First-principles data

DFT (r2SCAN) predicts that Er₆Zn₂₃ (Fm3̄m, No. 225) has an unscreened Drude plasma energy of 3.37 eV, a lowest plasmon excitation energy of 13.01 eV, a plasmonic FOM (−Re ε/Im ε) at 633 nm of 0.20, an opaque-surface solar absorptance α_sol of 37 %, a visible transmittance T_vis at a film thickness of 10 nm of 18 % and a mean imaginary dielectric constant ε₂ due to interband transitions at wavelengths of 800 to 2500 nm of 46. DFT (r2SCAN) gives Mg5Rh4In (P4/mmm) an unscreened Drude plasma energy of 5.71 eV, a lowest of the three principal unscreened plasma energies of 4.48 eV, a lowest plasmon excitation energy of 7.57 eV, a plasmonic FOM (−Re ε/Im ε) at 633 nm of 0.67, an opaque-surface solar absorptance α_sol of 30 % and a visible transmittance T_vis at a film thickness of 10 nm of 29 %. DFT (r2SCAN) gives La₅Mg (P6̄2m, No. 189) an unscreened Drude plasma energy of 2.84 eV, a lowest of the three principal unscreened plasma energies of 2.76 eV, a lowest plasmon excitation energy of 9.93 eV, a plasmonic FOM (−Re ε/Im ε) at 633 nm of 0.76, an opaque-surface solar absorptance α_sol of 28 % and a visible transmittance T_vis at a film thickness of 10 nm of 21 %. DFT (r2SCAN) predicts that CsBaHg₄ (P6/mmm, No. 191) has an unscreened Drude plasma energy of 3.18 eV, a lowest of the three principal unscreened plasma energies of 1.57 eV, a lowest plasmon excitation energy of 6.13 eV, an opaque-surface solar absorptance α_sol of 51 %, a visible transmittance T_vis at a film thickness of 10 nm of 38 % and a width of the hyperbolic region of 0.00 eV. DFT (r2SCAN) predicts that Sc₈Ti (I4/mmm, No. 139) has an unscreened Drude plasma energy of 2.06 eV, a lowest of the three principal unscreened plasma energies of 2.00 eV, a lowest plasmon excitation energy of 7.04 eV, a plasmonic FOM (−Re ε/Im ε) at 633 nm of 0.15, an opaque-surface solar absorptance α_sol of 46 % and a visible transmittance T_vis at a film thickness of 10 nm of 35 %. DFT (r2SCAN) gives Y₃AgAl₂ (P4/mmm, No. 123) an unscreened Drude plasma energy of 3.12 eV, a lowest plasmon excitation energy of 12.70 eV, an opaque-surface solar absorptance α_sol of 44 %, a visible transmittance T_vis at a film thickness of 10 nm of 19 %, a width of the hyperbolic region of 0.00 eV and a mean imaginary dielectric constant ε₂ due to interband transitions at wavelengths of 800 to 2500 nm of 26. DFT (r2SCAN) predicts that Ca₂Ir₃CuSn₄ (P4̄m2, No. 115) has an unscreened Drude plasma energy of 4.03 eV, a lowest of the three principal unscreened plasma energies of 2.94 eV, a lowest plasmon excitation energy of 14.68 eV, a plasmonic FOM (−Re ε/Im ε) at 633 nm of 0.72, an opaque-surface solar absorptance α_sol of 36 % and a visible transmittance T_vis at a film thickness of 10 nm of 40 %. DFT (r2SCAN) predicts that Nb₅Ir (Cmmm, No. 65) has an unscreened Drude plasma energy of 5.66 eV, a lowest of the three principal unscreened plasma energies of 4.79 eV, a lowest plasmon excitation energy of 12.32 eV, a plasmonic FOM (−Re ε/Im ε) at 633 nm of 0.14, an opaque-surface solar absorptance α_sol of 33 % and a visible transmittance T_vis at a film thickness of 10 nm of 12 %.